First-principles data

Crystal	Symmetry	Case	Theory	Calculated energy band gap [eV]	experiment
Ti3Ta3Al2	R32, No. 155	on the lattice of Ti3W3Al2	r²SCAN	0.00	-
CuAu-ordered In0.5Ga0.5P	-	+3% biaxial strain in the (001) plane	GW (G0W0@PBEsol)	1.41	unstrained In0.5Ga0.5P (alloy, F-43m): band gap 1.85 eV (direct)